DFT results

Hf2Ge (I4/mcm) by HSE06 → DOS within ~0.2 eV of EF 0.344 states/eV per atom
monoclinic BiAsO3 (P21/c, monoclinic) by r2SCAN+rVV10 → me*[010] 0.49 m_e, me* at 17° from the (100) plane normal 0.58 m_e, effective electron mass at 17° to the c direction 0.94 m_e
rhombohedral manganese carbodiimide (R-3m, rhombohedral), (10-14) slab, top layer N, then MnC, from the bulk band edges by HSE06 → surface electron affinity (EA) 2.44 eV
monoclinic thallium yttrium uranium selenide (Tl2YUSe4) (P2/m, monoclinic) by r2SCAN+rVV10 → unsigned on-site spin magnetic moment (U, w/ SOC) 2.46 Bohr magnetons
rhombohedral strontium ruthenium rhodium oxide (Sr2RuRhO6) (R-3, rhombohedral) by GGA-PBEsol → DOS within ~0.2 eV of EF 0.279 states/eV per atom, near-EF spin polarization 12.73 %, max. atomic spin moment ms 1.229 Bohr magnetons
Hf3ZrO (C2/m) by r2SCAN with the coupling to phonons → Sommerfeld constant γ from r2SCAN 7.37 mJ/(mol K²)
Sn5(BF4)F9 (P21/c), Be on B's site by r2SCAN+rVV10 with HSE06 band edges → (0/-1) CTL above the VBM 1.72 eV, (0/-1) CTL below the CBM 3.21 eV
MnTeO4 (P21/c) by r2SCAN+U → C11 205 GPa, C12 97.8 GPa, C13 108 GPa, C22 196 GPa, C23 117 GPa, C33 305 GPa
orthorhombic calcium aluminum silicide (Ca3Al2Si2) (Immm, orthorhombic) by r²SCAN → a-axis resistivity at 300 K 26 μΩ cm, ρb(300 K) 33 μΩ cm, c-axis resistivity at 300 K 300 μΩ cm
K3Ge2Nb3O13 (P-62m) by r²SCAN → convex hull distance ΔE_hull 28 meV atom⁻¹, cohesive energy of the solid 5.64 eV/atom, density 4.30 g/cm³; vs lab value: density = 4.19 g/cm³ (hexagonal, powder)
monoclinic silver lead bromide (AgPb2Br5) (C2/c, monoclinic), free holes by r2SCAN + SOC → thermopower at 600 K for a doping level of 1e+18 cm⁻³ 615 μV K⁻¹, thermopower at 600 K for a doping level of 1e+19 cm⁻³ 417 μV K⁻¹, thermopower at 600 K for a doping level of 1e+20 cm⁻³ 219 μV K⁻¹, thermopower at 600 K for a doping level of 1e+21 cm⁻³ 53 μV K⁻¹
tetragonal lithium silver iron telluride (LiAgFe2Te4) (I-4, tetragonal) by r2SCAN+rVV10 → bulk modulus 38 GPa
cubic magnesium mercury telluride (Mg3HgTe4) (P-43m, cubic), under 2 GPa by PBEsol+D3 → softest optical mode frequency at q = 0 (negative if unstable) 17.49 cm^-1
triclinic LiAgCdSiSe3Te (P1, triclinic) by GGA-PBEsol → calculated bandgap 0.88 eV
trigonal Ga2TeSe (P-3m1, trigonal), P-3m1 ordering, 0% unlike pairs by r2SCAN+D3(BJ) → volume per atom 27.4 Å³ per atom
Sr2AuGe2 (C2/m) by r²SCAN → volume per atom 26.6 Å³ per atom
tetragonal gold copper chloride (Au3CuCl4) (I-42m, tetragonal), at the lattice parameters of Ag3CuCl4 by GGA-PBEsol → softest optical mode frequency at q = 0 (negative if unstable) -69.31 cm^-1
Fe4CoPtSi2 (P-4m2) by r²SCAN → Fe 3d orbital occupancy per atom 6.8, centre of gravity of the occupied Fe 3d states with respect to the Fermi energy -2.73 eV, Co 3d orbital occupancy per atom 7.9, centre of gravity of the occupied Co 3d states with respect to the Fermi energy -2.62 eV, Pt 5d orbital occupancy per atom 9.0, centre of gravity of the occupied Pt 5d states with respect to the Fermi energy -4.98 eV
orthorhombic intermetallic LaAg3In2 (Cmmm, orthorhombic) by r²SCAN → volume per atom 22.7 Å³ per atom
tetragonal silver telluride (Ag3Te2) (P4mm, tetragonal) by r2SCAN+rVV10 → R at λ = 450 nm 35 %, R at λ = 550 nm 28 %, R at λ = 633 nm 20 %, R at λ = 650 nm 17 %
tetragonal copper indium tin selenide (CuInSnSe4) (I-4, tetragonal) by r2SCAN+rVV10 → B/G 1.91, longitudinal wave speed cL 3.36 km s⁻¹, vt 1.86 km s⁻¹, average elastic wave velocity vm 2.07 km s⁻¹, Debye temperature 208 K, κ_min 0.45 W/mK
orthorhombic intermetallic Hf2Co2Sn (Cmmm, orthorhombic) by r²SCAN (remark: metallic, and in good metals electrons carry most of the heat) → B/G 1.88, longitudinal wave speed cL 4.23 km s⁻¹, vt 2.36 km s⁻¹, average elastic wave velocity vm 2.62 km s⁻¹, Debye temperature 302 K, κ_min 0.74 W/mK
cubic intermetallic W3Re (Fm-3m, cubic) by r²SCAN → bulk modulus 338 GPa
monoclinic sodium antimonide (NaSb) (P21/c, monoclinic) by r2SCAN, harmonic → lowest zone-center optical phonon frequency from r2SCAN (imaginary modes shown as negative) 28 cm^-1, highest Γ-point phonon frequency without LO-TO splitting (r2SCAN) 174 cm^-1, softest cell-doubling zone-boundary phonon in r2SCAN (imaginary frequencies given as negative) 21 cm^-1, largest imaginary phonon frequency (r2SCAN, given as negative, 0 if none) 0 cm^-1, highest r2SCAN phonon frequency 177 cm^-1, mean phonon wavenumber at the r²SCAN level 110 cm^-1
orthorhombic PbGaO(BO3) (Pnma, orthorhombic), free holes by HSE06 + SOC → thermopower at 600 K for a doping level of 1e+18 cm⁻³ 692 μV K⁻¹, thermopower at 600 K for a doping level of 1e+19 cm⁻³ 494 μV K⁻¹, thermopower at 600 K for a doping level of 1e+20 cm⁻³ 296 μV K⁻¹, thermopower at 600 K for a doping level of 1e+21 cm⁻³ 112 μV K⁻¹
tetragonal InGaAs2(112) [zincblende (110)]/tetragonal CuGaTe2(110) heterostructure, fit 2 by r2SCAN+rVV10 with dielectric-dependent hybrid r2SCAN band edges (remark: not checked against measurements) → VBO (InGaAs2 − CuGaTe2) -0.27 eV, CBO (InGaAs2 − CuGaTe2) -0.81 eV
rhombohedral Sr6Cr9O2S22 (R-3, rhombohedral), at 300 kelvin by r²SCAN (remark: metallic, and in good metals electrons carry most of the heat; the lattice part leaves out scattering by electrons, so may be too high) → κph 1.0 W/mK, κL (isotopically pure) 1.0 W/mK, lattice thermal conductivity κL for 100 nm grains 0.88 W/mK, lattice thermal diffusivity αL 0.58 mm²/s, CV/V 1.79 MJ/(m³ K), Cv-weighted anharmonic phonon linewidth as % of frequency 2.6
Pt3S2Se4 (P-3m1) by HSE06+D3(BJ) (remark: doubtful: it relaxed to a cell whose proportions differ from the given one's by over 8%) → DOS within ~0.2 eV of EF 0.146 states/eV per atom, Hill-averaged shear modulus GH 52.36 GPa, Young's modulus (Voigt–Reuss–Hill average) 125.6 GPa, elastic modulus C11 241.0 GPa, elastic modulus C12 68.05 GPa, elastic modulus C13 42.97 GPa
chalcopyrite ZnSnSb2(110)/chalcopyrite AgAlTe2(110) heterostructure, fit 3 by r2SCAN+rVV10 with HSE06 band edges (remark: this method missed its lab check) → VBO (ZnSnSb2 − AgAlTe2) 0.90 eV, CBO (ZnSnSb2 − AgAlTe2) -0.70 eV
tetragonal barium gold gallium germanide (BaAu2GaGe) (I-4m2, tetragonal), (110) in-plane biaxial strain of -2.25% by HSE06 → softest optical mode frequency at q = 0 (negative if unstable) 54.10 cm^-1
Ga3Ge (P4/mmm) by r²SCAN → closest Ga–Ga contact distance 2.78 angstrom, closest Ge–Ge contact distance 2.78 angstrom
B2 nickel monoaluminide (Pm-3m, cubic), strained +4.5% in shear between [001] and [110] by r²SCAN → softest optical mode frequency at q = 0 (negative if unstable) 279.6 cm^-1